Simulation summary

At the r2SCAN meta-GGA level, Y$_{3}$Si$_{5}$ in Fdd2, No. 43 shows a plasma energy ħω_p along a of 2.3 eV, an ω$_{p}$ (E ∥ b) of 3.1 eV and a Drude plasma energy ħω_p in the c direction of 2.1 eV.
According to r2SCAN meta-GGA, Zr$_{5}$Si$_{4}$ in P4$_{1}$2$_{1}$2, No. 92 has a plasma energy ħω_p along a of 2.5 eV and a Drude plasma energy ħω_p in the c direction of 1.7 eV.